Calculated properties

| Compound | Symmetry | System | Functional | Remark | Result |
|---|---|---|---|---|---|
| ErBiCl<sub>6</sub> | C2, #5 | - | r²SCAN+rVV10 | 4f levels left out | energy above hull (E<sub>hull</sub>) 18 meV atom⁻¹; volumetric mass density 4.08 g/cc; DFT+SOC formation energy -1.897 eV atom⁻¹ |
| Sc3IrAg2 | Cmmm | - | DFT-r2SCAN | - | occupation n_3d per Sc atom 1.9; barycentre of the filled part of the Sc 3d band referenced to the Fermi energy -2.23 eV; occupation n_5d per Ir atom 8.1; barycentre of the filled part of the Ir 5d band referenced to the Fermi energy -2.98 eV; occupation n_4d per Ag atom 9.7; barycentre of the filled part of the Ag 4d band referenced to the Fermi energy -5.43 eV |
| V<sub>3</sub>Mo<sub>3</sub>B<sub>4</sub> | C2, #5 | - | DFT-PBEsol | - | electronic density of states near the Fermi level (within about 0.4 eV) 0.459 states/eV per atom |
| alpha-quartz BeF<sub>2</sub> | - | conduction electrons | r²SCAN+SOC | - | thermopower at 300 K for a doping level of 1e+18 cm⁻³ -438 uV/K; thermopower at 300 K for a doping level of 1e+19 cm⁻³ -245 uV/K; thermopower at 300 K for a doping level of 1e+20 cm⁻³ -87 uV/K |
| C<sub>10</sub>H<sub>8</sub>Cl<sub>2</sub>N<sub>2</sub>OSV | P-1, #2 | - | r²SCAN+rVV10 | - | magnetic moment per atom 0.00 μ_B/atom |
| Cu<sub>2</sub>MoO<sub>3</sub> | P-1, #2 | - | DFT-r2SCAN | - | volumetric mass density 5.79 g/cc; decomposition energy ΔE<sub>d</sub> (compound minus competing phases) 42 meV atom⁻¹; E<sub>coh</sub> 5.00 eV atom⁻¹; N(E<sub>F</sub>) 0.15 per eV per atom |
| Mg<sub>4</sub>Mo<sub>6</sub>O<sub>15</sub> | Fmm2, #42 | (113) slab | DFT-r2SCAN | may be polar | E<sub>surf</sub> 1.60 J m-2 |
| Mg<sub>3</sub>STe<sub>2</sub> | P-3m1, #164 | -1% biaxial strain parallel to (10-10) | DFT-HSE06 | - | lowest optical-branch frequency at the BZ center (negative for an imaginary mode) 67.60 1/cm |
| YMg<sub>2</sub>Zn<sub>2</sub> | I4/mmm, #139 | - | DFT-r2SCAN | - | shortest Zn–Zn bond length 2.41 Å; d<sub>NN</sub>(Mg–Zn) 2.76 Å; d<sub>NN</sub>(Y–Zn) 3.19 Å |
| FeCoPtNi<sub>5</sub> | Pmm2, #25 | - | DFT-PBEsol | - | electronic density of states near the Fermi level (within about 0.2 eV) 1.109 states/eV per atom; electron spin polarization in an energy window around E<sub>F</sub> -62.01 %; maximum site-projected spin moment 2.779 μB |
| WCl<sub>5</sub> | C2/m, #12 | - | r²SCAN+U+rVV10 shifted to the HSE06 gap | - | 589 nm refractive index along an indicatrix axis inclined at 21° to a 2.25; n (E ∥ b, λ = 589 nm) 2.27; refractive index at 589 nm at 15° to the c axis 2.44 |
| RhO<sub>2</sub>–ZnO(10-10) interface | - | - | r²SCAN with HSE06 band edges | this method failed its lab check | φ<sub>Bn</sub> 0.95 eV; φ<sub>Bp</sub> 1.55 eV |
| VFeNiGa | I-4m2 | - | DFT-r2SCAN | - | colour parameter L* 80; CIELAB red-green coordinate a* 0.00; b* coordinate in CIELAB colour space -2; metric chroma C*<sub>ab</sub> 2 |
| Sr5O4 | I4/m | (001) surface, 10.4 Å film | r²SCAN+D3(BJ)-ATM | - | surface ionization potential (IP) 2.28 eV |
| Pt<sub>3</sub>AgZn<sub>2</sub> | P4/mmm, #123 | (001) slab, Pt-terminated, with Zn beneath and, on the other side, Ag-terminated, with Pt beneath | DFT-r2SCAN | - | average surface formation energy 1.44 J m-2; isotropic part of the mean tensile surface stress 2.0 N/m |
| V4AlGeC2 | P-6m2 | - | DFT-r2SCAN | - | colour parameter L* 75; CIELAB red-green coordinate a* 0.00; b* coordinate in CIELAB colour space 0.00; metric chroma C*<sub>ab</sub> 0.00 |